First-principles data

RbScTe2(11-20) surface [No. 166], t_film = 8.5 Å by TASK -> surface electron affinity 2.27 eV
Pb4AsI5(100) surface [No. 12], t_film = 9.6 Å by PBEsol -> surface electron affinity 3.99 eV
ordered AlSb0.25As0.75(210) surface [No. 215], outermost layer half a plane of SbAs, subsurface Al, from the bulk band edges by HSE06 -> surface electron affinity 4.48 eV
ordered GeSe0.5Te0.5, freestanding sheet by MS0 (remark: doubtful: the cell isn't fully relaxed) -> electron affinity 3.54 eV
Li4Ca2MgSi2N6(001) surface [No. 12], outermost layer Li2Si, subsurface N, from the bulk band edges by HSE06 -> surface electron affinity -0.52 eV
rubidium ruthenate(010) surface [No. 62], outermost layer O, subsurface Rb2RuO2, from the bulk band edges by r2SCAN -> surface electron affinity 3.18 eV
ordered Ga0.25Al0.75N(210) surface [No. 215], outermost layer Ga (out of GaAl), subsurface half a plane of N, half a plane of Al and 2 N, from the bulk band edges by r2SCAN -> surface electron affinity 1.39 eV
PbCd4Te5(100) surface [No. 44], t_film = 6.9 Å by vdW-DF3-opt2 -> surface electron affinity 4.02 eV
orthorhombic potassium cyanide(001) surface [No. 59], t_film = 15.8 Å by r2SCAN+rVV10 -> surface electron affinity 1.57 eV
MnFeV4O12 [C2], (010) surface, ending in 2 O over FeV2, from the bulk band edges by HSE06 -> surface electron affinity 5.34 eV
LaGaOSe2(010) surface [No. 29], outermost layer Se, subsurface Ga, from the bulk band edges by r2SCAN -> surface electron affinity 4.88 eV
LiCaUF8 [I-4], (110) surface, ending in F over Ca, from the bulk band edges by HSE06 -> surface electron affinity 5.45 eV
α-BaZn2As2(100) surface [No. 62], outermost layer half a plane of Ba, subsurface As, Zn, Zn, As, As, Zn, Zn, As, 2 Ba and As, from the bulk band edges by r2SCAN -> surface electron affinity 2.05 eV
GdAlO3 perovskite [Pnma], (001) surface, ending in 2 O over O, from the bulk band edges by r2SCAN -> surface electron affinity 1.93 eV
ZnBeTe2(110) surface [No. 31], outermost layer ZnBeTe2, subsurface ZnBeTe2, from the bulk band edges by HSE06 -> surface electron affinity 2.87 eV
Y2Mo4O15(100) surface [No. 14], outermost layer half a plane of O, subsurface O and MoO, from the bulk band edges by r2SCAN -> surface electron affinity 4.99 eV
In2GeTe(101) surface [No. 122], outermost layer half a plane of In, subsurface Te, from the bulk band edges by r2SCAN+rVV10 -> surface electron affinity 4.53 eV
Li2Ti6O13 [C2/m], (110) surface, ending in O over O and TiO, from the bulk band edges by r2SCAN -> surface electron affinity 3.89 eV
Cs2AgGaCl6(110) surface [No. 225], t_film = 10.8 Å by r2SCAN -> surface electron affinity 4.58 eV
CrPS3Te, freestanding sheet by MGGAC -> electron affinity 5.23 eV
Zr2(PO4)2(SeO4) [No. 9], (001) surface plane, outermost layer ZrO, subsurface O, from the bulk band edges by r2SCAN -> surface electron affinity 4.12 eV
Li2Sn(OH)6 [P21/c], (010) surface, ending in H over half a plane of Li2O4H2, H, O and Sn, from the bulk band edges by HSE06 -> surface electron affinity 1.52 eV
Ba4PbAt4, (001) film, about 11 Å thick (on the ordered crystal's own axes), with I for the outermost At by TASK -> electron affinity 1.33 eV
barium manganate(V) [No. 166], (0001) surface plane, outermost layer Ba, subsurface 3 O, from the bulk band edges by r2SCAN+U -> surface electron affinity 1.48 eV
ordered GaP0.4Sb0.6(11-20) surface [No. 160], t_film = 4.1 Å by PBEsol -> surface electron affinity 3.83 eV
thortveitite-type calcium pyroarsenate(001) surface, outermost layer half a plane of Ca, subsurface 2 O, from the bulk band edges by r2SCAN -> surface electron affinity 3.36 eV